DFT results

TaNi₂As₂ (space group P3̄m1), same cell size and shape as HfNi₂As₂
functional: PBEsol+DMFT
Sommerfeld coefficient: 7.250 mJ/(mol K²)

NbW₃Te₆Se₂ (space group Pmm2)
functional: r2SCAN+rVV10
ΔE_hull: 44 meV atom⁻¹
cohesive energy per atom: 4.67 eV per atom
density of states at the Fermi level: 0.30 per eV per atom
band-structure Sommerfeld coefficient γ_band: 8.4 mJ/(mol K²)
density ρ: 8.75 g/cc
formation enthalpy with spin-orbit coupling: -0.283 eV per atom